Ga5 Mg6 N1 (R3̄c) by DFT-r2SCAN => unscreened Drude ħω_p 3.06 eV, minimum Drude plasma frequency over polarization directions 2.82 eV, lowest plasmon energy 13.11 eV, solar absorptance αs (opaque) 42 %, luminous transmittance of a 10 nm thick film 15 %, energy width ΔE of the hyperbolic window 0.00 eV
Ir3 La2 Pd1 Sn4 (P4̄m2) by DFT-r2SCAN => unscreened Drude ħω_p 3.79 eV, minimum Drude plasma frequency over polarization directions 2.11 eV, lowest plasmon energy 14.14 eV, −ε1/ε2 at 633 nm 0.11, solar absorptance αs (opaque) 43 %, luminous transmittance of a 10 nm thick film 36 %
Zr2Mo (Cmcm) by DFT-r2SCAN => unscreened Drude ħω_p 4.75 eV, minimum Drude plasma frequency over polarization directions 3.75 eV, lowest plasmon energy 17.71 eV, −ε1/ε2 at 633 nm 0.07, solar absorptance αs (opaque) 37 %, luminous transmittance of a 10 nm thick film 22 %
B2 Ba1 Ir2 (I4/mmm) by DFT-r2SCAN => unscreened Drude ħω_p 3.24 eV, minimum Drude plasma frequency over polarization directions 2.60 eV, lowest plasmon energy 12.37 eV, solar absorptance αs (opaque) 61 %, luminous transmittance of a 10 nm thick film 40 %, energy width ΔE of the hyperbolic window 0.00 eV
In1 Mg2 Rh3 (P4/mmm) by DFT-r2SCAN => unscreened Drude ħω_p 5.92 eV, minimum Drude plasma frequency over polarization directions 5.47 eV, lowest plasmon energy 15.43 eV, −ε1/ε2 at 633 nm 0.25, solar absorptance αs (opaque) 38 %, luminous transmittance of a 10 nm thick film 30 %
Ba1 Ni1 Rh2 (R3̄m) by DFT-r2SCAN => unscreened Drude ħω_p 2.84 eV, minimum Drude plasma frequency over polarization directions 0.43 eV, lowest plasmon energy 6.94 eV, −ε1/ε2 at 633 nm 0.50, solar absorptance αs (opaque) 39 %
Ca2Rh4Sn3Ge (P-4m2) by DFT-r2SCAN => unscreened Drude ħω_p 3.91 eV, minimum Drude plasma frequency over polarization directions 2.69 eV, lowest plasmon energy 12.38 eV, −ε1/ε2 at 633 nm 0.70, solar absorptance αs (opaque) 37 %, luminous transmittance of a 10 nm thick film 37 %
Ga2 Pt4 Zn5 (P2/m) by DFT-r2SCAN => unscreened Drude ħω_p 5.75 eV, minimum Drude plasma frequency over polarization directions 5.56 eV, lowest plasmon energy 13.15 eV, −ε1/ε2 at 633 nm 0.73, solar absorptance αs (opaque) 36 %, luminous transmittance of a 10 nm thick film 40 %